Task: estimate the r²SCAN+rVV10 result for the niobium pentoxide (111)/lead(001) interface (remark: this method failed a lab check: a work of adhesion's change between two substrates).
Answer: work of interfacial separation per unit area 0.42 J/m2, work of adhesion (lesser of the work of separation and twice the metal surface energy) 0.42 J/m2 and Young's contact angle 95 deg

Q: What does r²SCAN+rVV10 give for cubic strontium oxide (100) with a tetragonal zirconium monosulfide (001) overlayer, coincidence cell 2 (remark: this method failed a lab check: work of separation)?
A: The interface separation energy is 0.433 J/m2.

Q: What does r²SCAN+rVV10 give for cubic silicon(111) with an orthorhombic indium vanadate (010) overlayer?
A: The interface separation energy is 2.45 J/m2, the shortest interatomic distance across the interface is 1.69 angstrom and the interface dipole is 2.34 eV.

Q: What does r²SCAN+rVV10 give for P4/mbm Nb3B2(110) on Fm-3m Ag(111)?
A: The interface separation energy is 2.86 J/m2, the shortest interatomic distance across the interface is 2.68 angstrom and the ΔΦ (Nb3B2 relative to Ag) is 0.29 eV.